r2SCAN+rVV10 gives NaCe3Se4 (space group Pm-3m) a cohesive energy of 5.16 eV atom⁻¹, a density of states at the Fermi energy of 0.43 per eV per atom, a γ$_{band}$ of 8.08 mJ/(mol K²) and a density of 5.86 g/cm³.
r2SCAN predicts that PdIn4 (space group P4/mmm) has a cohesive energy of 3.00 eV atom⁻¹, a density of states at the Fermi energy of 0.41 per eV per atom, a γ$_{band}$ of 4.90 mJ/(mol K²) and a density of 7.60 g/cm³.